{"formula": "behierite (tantalum orthoborate)", "xc": "HSE06 (on a learned potential's structures, which DFT didn't relax again where its forces were small, with any size correction from that potential's own relaxations, and in HSE06's lattice)", "migration barrier for interstitial Cu along the easiest path, by HSE06 [eV]": 0.1}
{"formula": "manganese orthotitanate", "sg": "P4_322, no. 95", "xc": "HSE06 (on a learned potential's structures, which DFT didn't relax again where its forces were small, with any size correction from that potential's own relaxations, and in HSE06's lattice)", "migration barrier for interstitial Cu along the easiest path, by HSE06 [eV]": 0.195}